DFT results

With r2SCAN meta-GGA, we obtain for intermetallic V₆FeCo (space group Pm3̄, #200) a mean sphere-integrated spin moment per Fe atom of 1.55 μB.